Calculated properties

Task: estimate the DFT-r2SCAN result for orthorhombic HfIrRuZn (Pmmm).
Answer: electronic density of states N(E_F) with SO coupling 0.58 per eV per atom and E_coh with spin-orbit coupling 5.59 eV per atom

Q: What does DFT-HSE06 give for a (001) slab of tetragonal CdSe5Zn4 (I-4m2) (a half-occupied layer of Zn termination above Se, Zn, Se and Cd, from the bulk band edges)?
A: The surface IP is 5.99 eV.

Q: What does DFT-PBEsol give for rhombohedral F6TaTl (R-3m)?
A: The c13 is 9.29 GPa, the c33 is 25.29 GPa, the c44 is 4.53 GPa, the VRH Poisson's ratio is 0.332, the longitudinal sound velocity v_l (polycrystalline) is 2.100 km/s and the v_t (polycrystal) is 1.052 km/s.

Task: estimate the DFT-r2SCAN result for orthorhombic CaNpO8Zr2 (Cmmm).
Answer: abs(m_spin) on Np (SOC) 0.93 Bohr magnetons

Q: What does r2SCAN+rVV10 give for the CrCl3 bilayer (remark: this method failed a lab check: normal stiffness)?
A: The interlayer normal stiffness is 48.0 GPa/nm.

Q: What does DFT-HSE06 give for trigonal AsIn6N2P3 (P3m1)?
A: The calculated band gap is 0.00 eV.

Task: estimate the r2SCAN+U result for triclinic Cl8NaPuSn2 (P-1).
Answer: number of electrons in occupied 3p states per Cl atom 5.4 and VBM-referenced center of mass of the occupied Cl 3p partial DOS -2.63 eV

Q: What does DFT-r2SCAN give for HfTa2C3 (Immm)?
A: The C44 is 196 GPa, the C55 is 273 GPa and the C66 is 197 GPa.

Q: What does DFT-r2SCAN give for tetragonal IrNiScSi3 (I4/mmm)?
A: The scandium 3d density of states at the Fermi energy per eV per scandium atom is 0.73, the nickel 3d density of states at the Fermi energy per eV per nickel atom is 0.21, the iridium 5d density of states at the Fermi energy per eV per iridium atom is 0.29 and the silicon 3p density of states at the Fermi energy per eV per silicon atom is 0.19.

Q: What does DFT-r2SCAN give for BaYB12 (Fm-3m)?
A: The DOS within ~0.4 eV of E_F is 0.069 states/eV per atom.

Task: estimate the r2SCAN+rVV10 result for rhombohedral Bi3InSe6 (R3m).
Answer: ΔH_f -0.49 eV per atom

Task: estimate the r2SCAN+rVV10 with HSE06 band edges result for a P6/mmm ScB2 (0001)/P6_3mc CdSe (10-10) stack (remark: this method failed a lab check: a barrier's change between two metals on one substrate).
Answer: Φ_Bn -0.371 eV and Φ_Bp 1.83 eV

Q: What does DFT-r2SCAN give for Er2Ni21B6 (Fm-3m)?
A: The compression modulus is 221 GPa.

Q: What does DFT-r2SCAN give for orthorhombic BaO4SiSr (P2_12_12_1) (at T = 600 K)?
A: The phonon frequency at which cumulative κ_lat reaches 50% of the total is 54 cm⁻¹ and the phonon frequency at which cumulative κ_lat reaches 90% of the total is 238 cm⁻¹.

Task: estimate the HSEsol result for N substituting for O in La5Si3O (P63/mcm) (1 in 4).
Answer: DOS within ~0.4 eV of E_F 0.369 states/eV per atom

Task: estimate the r2SCAN+rVV10 with HSE06 band edges result for the point defect S_i in rhombohedral zirconium disulfide (ZrS2) (R-3m) (remark: further charges may be stable).
Answer: (2−/0) defect level above the top of the valence band 1.59 eV and (2−/0) defect level below the bottom of the conduction band 0.04 eV